{"formula": "Mn2Pd5Sn", "sg": "Pbam, no. 55", "xc": "DFT-r2SCAN", "density [g/cm³]": 10.14, "energy above competing phases [meV/atom]": 3, "cohesive energy [eV/atom]": 4.30, "states at Fermi level [per eV per atom]": 0.20}